Q: What does DFT (r2SCAN) give for S5 Ta2 (space group C2/c, No. 15)?
A: The S-site bond distance averaged over the first neighbor shell is 2.484 Å.